DFT results

compound, symmetry, case, method, result
Si0.5Ta0.39Sc0.11O2.14 glass, -, -, a learned potential, density ρ 4.332 g/cc; number density n 66.169 atoms/nm³; coordination number averaged over all cations 4.680
trigonal N2Sc3, P-3m1, -, rSCAN, calculated VBM–CBM gap 0.00 eV
monoclinic AsPZn3, P21/m, -, r²SCAN, me* along b 0.17 m_e; effective mass of electrons at an angle of 13° to [10−1] 0.18 m_e; effective mass of electrons at an angle of 9° to [101] 0.25 m_e
hexagonal C2SbZnZr4, P-6m2, -, r²SCAN, Vzz(Sb) -26.5 ×10²¹ V/m²; EFG asymmetry (Sb) 0.00; Sb NQCC (absolute value) 348 MHz; highest Sb NQR frequency 104 MHz
tetragonal Pd5Pt4Sc4, I4/m, -, r²SCAN, reflectivity for light of wavelength 450 nm 53 %; reflectivity for light of wavelength 550 nm 50 %; reflectivity for light of wavelength 633 nm 54 %; reflectivity for light of wavelength 650 nm 54 %
tetragonal AuIr4La2Sn3, P-4m2, -, r²SCAN, Vzz(La) 5.00 ×10²¹ V/m²; EFG asymmetry (La) 0.36; La NQCC (absolute value) 24.9 MHz; highest La NQR frequency 5.26 MHz
SrCaGa2N2, P4mm, at 300 K, r²SCAN, phonon frequency at which cumulative κ_lat reaches 50% of the total 76 cm-1; phonon frequency at which cumulative κ_lat reaches 90% of the total 329 cm-1
trigonal AgF6RhZn, P-31c, -, r²SCAN, average self-force constant of Ag 57 N/m; average self-force constant of Zn 166 N/m; average self-force constant of Rh 591 N/m; average self-force constant of F 129 N/m